Compound; Space group; Theory; Result
cubic Zn4SeS3; No. 215; AM05; "volume of the conventional unit cell 164.4 Å³; number of formula units Z 1"
trigonal BaMgAg2V2O8; No. 147; PBEsol; volume of the unit cell (14 atoms) 186.4 Å³
monoclinic Au5Ge2Sb2; No. 12; r²SCAN; "unit cell volume 406.8 Å³; number of atoms in the cell 18"
trigonal Ba3Fe2RhO9; No. 164; r2SCAN+U; "unit cell volume 195.9 Å³; number of formula units Z 1"
hexagonal CuSe; No. 186; rev-vdW-DF2; unit cell volume (4 atoms) 81.43 Å³
Na5CuO2S; P4/mmm; PBE; "volume of the conventional unit cell 172.1 Å³; number of formula units Z 1"
In2Ge2O7; Fd-3m; r²SCAN; "conventional cell volume 923.1 Å³; number of formula units Z 8"
cubic Se; No. 221; HSE03; "volume of the unit cell 21.87 Å³; number of atoms in the cell 1"
AsRuO3; R3m; PET-MAD-S 1.6 (machine-learned potential); "cell volume (hexagonal axes, Z = 3) 200.3 Å³; volume per atom 13.35 Å³"
orthorhombic TlPS3; No. 71; LDA; "unit cell volume 438.2 Å³; number of atoms in the cell 20; volume per atom 21.91 Å³"
rhombohedral Zr2GaP; No. 166; PET-MAD-S 1.6 (machine-learned potential); "unit cell volume (hexagonal axes) 234.3 Å³; number of atoms in the cell 12"
trigonal Ti2CoPd2Si4; No. 164; PET-OMAD-S (machine-learned potential); "volume of the unit cell 137.5 Å³; number of atoms in the cell 9"